Calculated properties

tetragonal KLaZrO$_4$ in P4/nmm was studied in r²SCAN+rVV10, where its unit cell volume equals 220.5 Å³ and its number of formula units Z equals 2.

monoclinic Ba$_3$Ag$_2$Zn$_4$ in C2/m was studied in DFT (r2SCAN), where its unit cell volume (18 atoms) equals 516.1 Å³.

perovskite sodium uranate(V) was studied in r²SCAN+U, where its volume of the conventional unit cell equals 282.4 Å³ and its number of formula units Z equals 4.

Within r²SCAN+D4, tetragonal silver tetraiodocadmate (Ag$_2$CdI$_4$) in I$\bar{4}$2m is found to have a volume of the conventional unit cell of 522.8 Å³ and a number of formula units Z of 2.

Within BLYP, triclinic niobium(V) iodide (NbI$_5$) in P$\bar{1}$ (remark: it relaxed far from the starting structure) is found to have a unit cell volume of 2225 Å³ and a number of formula units Z of 2.

Within PET-OMAD-S+D3(BJ) (machine-learned potential), triclinic C$_{10}$H$_6$S$_2$ in P$\bar{1}$ is found to have a conventional cell volume (Z = 2) of 378.2 Å³.

La2PtMgN in P4/mmm was studied in optB86b-vdW, where its unit cell volume equals 105.9 Å³ and its number of formula units Z equals 1.

Within r²SCAN+U, monoclinic BaTb$_2$Mn$_2$O$_7$ in C2/m is found to have a conventional cell volume (48 atoms) of 609.1 Å³.